DFT results

TiZn3Ga2 (P4/nmm)
functional: DFT-r2SCAN
unit-cell volume (Z = 2): 177.0 Å³

Sc2PbSnO6 (R3, rhombohedral)
functional: DFT-PBEsol
volume of the unit cell (hexagonal axes): 387.8 Å³
number of formula units Z: 3

Sr4Ta2O9 (P-3c1, trigonal)
functional: DFT-r2SCAN
volume of the conventional unit cell: 458.1 Å³
number of atoms in the cell: 30
volume per atom: 15.27 Å³

GdPdSi (P-6m2, hexagonal)
functional: DFT-r2SCAN
cell volume V (Z = 1): 59.52 Å³

hexagonal antiperovskite Ba3SbN
functional: DFT-PBE
unit-cell volume (Z = 2): 337.1 Å³

GaAlN2 (Pm)
functional: DFT-PBEsol
cell volume: 106.2 Å³
number of atoms in the cell: 12

Ho2O3 (holmia) (P-3m1, trigonal)
functional: DFT-r2SCAN
unit cell volume: 66.20 Å³
number of formula units Z: 1

WC-type zirconium monotelluride
functional: rMS-RPBEl
volume of the unit cell (Z = 1): 47.74 Å³

CaLa2Ni (Cmcm, orthorhombic)
functional: DFT-r2SCAN
unit cell volume: 484.0 Å³
number of formula units Z: 4

Cd2AsPSe6 (R3, rhombohedral)
functional: rVV10
unit cell volume (hexagonal axes): 781.4 Å³
number of atoms in the cell: 30
volume per atom: 26.05 Å³

ordered SnS0.2Se0.8 (I4/mmm, tetragonal)
functional: DFT-r2SCAN
cell volume V (20 atoms): 533.3 Å³

wurtzite-stannite Cu2CdSiS4
functional: SevenNet-l3i5 (machine-learned potential)
volume of the unit cell (Z = 2): 312.7 Å³
volume per atom: 19.54 Å³

Cr6RuPd (Pm-3, cubic)
functional: MACE-MPA-0 (machine-learned potential)
unit-cell volume: 99.10 Å³
number of atoms in the cell: 8

CdHg3S4 (R3m, rhombohedral)
functional: PET-MAD-S 1.6+D3(BJ) (machine-learned potential)
unit cell volume (hexagonal axes): 612.8 Å³
number of formula units Z: 3

SiS (silicon(II) sulfide) (Cmc2_1, orthorhombic)
functional: r2SCAN+rVV10
volume of the unit cell (Z = 4): 176.6 Å³

Ta2Cu (I4/mmm, tetragonal)
functional: AM05
cell volume (Z = 2): 93.80 Å³

Y2SeO6 (I-42m, tetragonal)
functional: AM05
unit cell volume (18 atoms): 243.3 Å³
volume per atom: 13.52 Å³

Au12ZnCu3 (Im-3m)
functional: PET-OMat-S (machine-learned potential)
conventional cell volume (Z = 2): 532.3 Å³

LiLa2NbO6 (R3, rhombohedral)
functional: MACE-MPA-0 (machine-learned potential)
cell volume (hexagonal axes): 398.6 Å³
number of atoms in the cell: 30

ZrAu (P4/nmm)
functional: DFT-PBEsol
cell volume (4 atoms): 77.31 Å³

ordered Sn0.625Ge0.125Si0.25 (I-42m, tetragonal)
functional: DFT-r2SCAN
conventional cell volume: 471.5 Å³
number of atoms in the cell: 16

CaAl2O(BO3)2 (P-6)
functional: DFT-r2SCAN
cell volume V (12 atoms): 157.0 Å³

MnCu3 (Pm-3m, cubic)
functional: DFT-r2SCAN
volume of the conventional unit cell: 49.56 Å³
number of atoms in the cell: 4

K3MoO(SH)S3 (Pmn2_1, orthorhombic)
functional: r2SCAN+rVV10
unit-cell volume: 482.6 Å³
number of formula units Z: 2

AgZn3 (P-6m2)
functional: DFT-r2SCAN
volume of the unit cell: 59.96 Å³
number of atoms in the cell: 4

TiS3 (titanium trisulphide) (P2_1/m, monoclinic)
functional: rev-vdW-DF2
cell volume V (8 atoms): 147.1 Å³
volume per atom: 18.39 Å³

YbGa2Se4 (Cccm, orthorhombic)
functional: r2SCAN+rVV10
volume of the conventional unit cell (28 atoms): 683.8 Å³

CsK2Ag3C6 (C2/m, monoclinic)
functional: DFT-PBEsol
volume of the conventional unit cell: 617.7 Å³
number of atoms in the cell: 24

NaRa2O6I (Fm-3m)
functional: DFT-PBEsol
conventional cell volume (Z = 4): 603.7 Å³

Al2PAs (P-4m2, tetragonal)
functional: GFN1-xTB (tight binding)
cell volume V: 85.81 Å³
number of formula units Z: 1

AuAl (Cmmm, orthorhombic)
functional: DFT-PBEsol
unit cell volume: 65.85 Å³
number of atoms in the cell: 4

ordered Ti0.5Hf0.5C (R-3m, rhombohedral)
functional: DFT-r2SCAN
volume of the conventional unit cell (hexagonal axes, 12 atoms): 136.0 Å³
volume per atom: 11.33 Å³